DFT results

r²SCAN run on Sc4Ge2N (No. 139) finished: imaginary dielectric function ε2 (interband only) at 0.5 eV = 29, imaginary dielectric function ε2 (interband only) at 0.75 eV = 21, imaginary dielectric function ε2 (interband only) at 1 eV = 15, imaginary dielectric function ε2 (interband only) at 1.25 eV = 13, imaginary dielectric function ε2 (interband only) at 1.5 eV = 15, imaginary dielectric function ε2 (interband only) at 2 eV = 18
r²SCAN run on Sr2Cu2Si (No. 15) finished: N(EF) = 0.22 per eV per atom